Computed values

formula  symmetry  case  theory  frequency at 50% cumulative lattice thermal conductivity [cm-1]  frequency at 90% cumulative lattice thermal conductivity [cm-1]
A-type thulium oxyorthosilicate  -  at a temperature of 300 K  r²SCAN  51  152
orthorhombic praseodymium zirconium fluoride PrZr2F11  Ibam, no. 72  at a temperature of 300 K  r²SCAN  64  264
cubic ordered Ga0.875Al0.125P  F-43m, no. 216  at a temperature of 600 K  r²SCAN  55  101
BeZnSi2P4  I-4  at 300 K  r²SCAN  64  167
rhombohedral MgS (magnesium sulfide)  R3m, no. 160  at a temperature of 600 K  r²SCAN  91  175
hexagonal lanthanum manganese indium sulfide La3MnInS7  P6_3, no. 173  at a temperature of 600 K  r²SCAN  32  72
hexagonal barium cerium nitride BaCeN2  P6_3/mmc, no. 194  at a temperature of 300 K  r²SCAN  71  216
Sr2Ni(BO3)2  C2/m  at 600 K  r²SCAN+U  73  265